Formula & Space group & Method & Magnetic hardness parameter √(K/(μ₀M_s²)) & Theoretical (BH)_max [kJ/m³] & Spin magnetisation [T] \\
\hline
AuMn2Zr3 & P4/mmm & r2SCAN + spin-orbit coupling & 1.58 & 46 & 0.48 \\
MnLa2Si & Amm2 & r2SCAN + spin-orbit coupling & 1.11 & 20 & 0.32 \\